First-principles data

Calculations on Hf₂CS MAX phase with r2SCAN meta-GGA yield a conventional cell volume (Z = 2) of 118.2 Å³.

With r2SCAN meta-GGA, we obtain for NaHf₂N₃ (sodium hafnium nitride) (Immm) a unit-cell volume of 142.9 Å³ and a number of formula units Z of 2.

With DFT-LDA, we obtain for Na₂PtS₂ (sodium platinum sulfide) (Cmc2₁) a unit cell volume (20 atoms) of 379.1 Å³.

Calculations on MnRh₂S₄ (manganese rhodium sulfide) (Fd-3m) with r²SCAN+rVV10 yield a unit cell volume (56 atoms) of 991.2 Å³.